r²SCAN+rVV10 run on Bi2Ge3S6 [#160] finished: first-neighbor distance r(Ge–S) = 2.49 Å, first-neighbor distance r(Bi–S) = 2.71 Å
DFT-r2SCAN run on TiV2Rh9 [P4/mmm] finished: formation energy per atom = -0.51 eV atom⁻¹
DFT-HSE06 run on calcium peroxide [#205] finished: calculated minimum vertical gap between the valence and conduction bands = 5.73 eV
r²SCAN + SOC run on BeZnS2 [#26], conduction electrons finished: thermopower at 600 K for a doping level of 1e+18 cm⁻³ = -599 uV/K, thermopower at 600 K for a doping level of 1e+19 cm⁻³ = -402 uV/K, thermopower at 600 K for a doping level of 1e+20 cm⁻³ = -216 uV/K, thermopower at 600 K for a doping level of 1e+21 cm⁻³ = -97 uV/K